DFT results

AlPd₆Sc (space group P4/mmm) by DFT (r2SCAN) -> imaginary part of the interband dielectric function at 3 eV 14, imaginary part of the interband dielectric function at 5 eV 6.6
Sr3Mn2O6 (space group R-3c) by r²SCAN+U shifted to the HSE06 gap -> n∞ 2.06, electronic part of the relative permittivity (εel) 4.25, refractive index at 589 nm 2.14, optical anisotropy Δn in the long-wavelength limit 0.110, optical anisotropy Δn (589 nm) 0.145, Abbe number (νd) 17
tetragonal STO, Moᵢ diffusion, net charge +6 by RPA+ on r²SCAN's orbitals (remark: In r2SCAN a form with the displaced host atom further from the guest, or the host further rearranged, lies up to 0.1 eV below the lowest compact form; this method missed its lab check) -> migration barrier in all three dimensions 3.21 eV
GeSn₂Se₂Te (space group P3m1) by DFT (r2SCAN) -> ΔHf -0.28 eV per atom